| Compound | Space group | Case | Method | Remark | Result |
|---|---|---|---|---|---|
| Ba$_3$LaO$_4$ | No. 31 | - | DFT (LDA) | - | computed bandgap energy 0.00 eV |
| Gd$_6$BCl$_{12}$ | No. 148 | - | r2SCAN+rVV10 | - | formation energy relative to the convex hull 21 meV/atom; atomisation energy per atom 4.85 eV/atom; density ρ 4.47 g/cm³ |
| BaLa$_2$VO$_5$ | No. 71 | - | r2SCAN+U | - | maximum integrated spin magnetization within an atomic sphere 1.94 Bohr magnetons |
| Ba4SnGeBi4 | Cm | +2.4% biaxial strain in the (010) plane | DFT-r2SCAN | - | strain energy 6.492 meV/atom; mean in-plane stress σ$_∥$ (positive = tensile) 1.162 GPa |
| ScOs3B4 | Cmcm | - | DFT-r2SCAN | - | 3d orbital population per Sc atom (occupied states) 1.8; band center ε_3d − E$_F$ of occupied Sc states -3.17 eV; 5d orbital population per Os atom (occupied states) 6.8; band center ε_5d − E$_F$ of occupied Os states -4.04 eV; 2p orbital population per B atom (occupied states) 2.5; band center ε_2p − E$_F$ of occupied B states -5.14 eV |
| HfFeAs | P4/nmm | - | DFT-r2SCAN | - | absolute value of the spin moment μ$_S$ at the Fe site (SOC included) 2.70 Bohr magnetons |
| CaB$_3$O$_5$(OH) | No. 33 | - | DFT-r2SCAN | - | VB1–VB2 splitting 0.00 eV |
| W$_3$Ru$_3$Ir$_2$ | No. 47 | - | DFT-r2SCAN | - | stiffness matrix element C$_{11}$ 535 GPa; stiffness matrix element C$_{12}$ 261 GPa; stiffness matrix element C$_{13}$ 254 GPa; stiffness matrix element C$_{22}$ 505 GPa; stiffness matrix element C$_{23}$ 272 GPa; stiffness matrix element C$_{33}$ 503 GPa |
| Cu$_2$AgGa$_8$ | No. 12 | - | DFT-r2SCAN | - | volume-specific absorption cross-section σ$_{abs}$/V of a small sphere in H₂O (400–700 nm) 7.0 μm²/μm³; volume-specific absorption cross-section σ$_{abs}$/V of a small sphere in H₂O (700–1350 nm) 1.9 μm²/μm³ |
| Fe$_2$CoPtNi$_2$ | No. 99 | biaxially strained by -1.6% in the (110) plane | PET-OMat-S (machine-learned potential) | - | volume 11.9 A^3/atom |
| BrCl$_3$F$_4$ | No. 2 | - | r2SCAN+rVV10 | - | heat of formation -0.57 eV/atom |
| RbGaH$_2$AsO$_4$F$_3$ | No. 15 | - | DFT-r2SCAN | - | rms displacement u$_{rms}$ of Rb along [100] at T = 298 K 0.120 Å; √⟨u_b²⟩ of Rb at 298 K 0.163 Å; square root of the c-axis mean-square displacement (MSD) of Rb at 298 K 0.165 Å; rms displacement u$_{rms}$ of Ga along [100] at T = 298 K 0.085 Å; √⟨u_b²⟩ of Ga at 298 K 0.115 Å; square root of the c-axis mean-square displacement (MSD) of Ga at 298 K 0.085 Å |
| Sr2Pd2Ga | Fdd2 | - | DFT-r2SCAN | - | stiffness matrix element C$_{44}$ 21.6 GPa; stiffness matrix element C$_{55}$ 22.9 GPa; stiffness matrix element C$_{66}$ 33.8 GPa |
| LaAuS | No. 12 | - | r2SCAN+rVV10 | - | density ρ 8.24 g/cm³; energy above the convex hull of competing phases 206 meV/atom; atomisation energy per atom 5.24 eV/atom; DOS(E$_F$) 0.29 per eV per atom |
| CeGeOSe$_2$ | No. 11 | - | DFT-r2SCAN | - | heat of formation -1.80 eV/atom |
| ZrVO4F | C2/m | holes | r2SCAN + spin-orbit coupling | The holes are so heavy that they may hop rather than move in bands, which the calculation assumes | thermopower S with 1e+18 carriers/cm³ at 600 K 799 μV K⁻¹; thermopower S with 1e+19 carriers/cm³ at 600 K 601 μV K⁻¹; thermopower S with 1e+20 carriers/cm³ at 600 K 402 μV K⁻¹; thermopower S with 1e+21 carriers/cm³ at 600 K 199 μV K⁻¹ |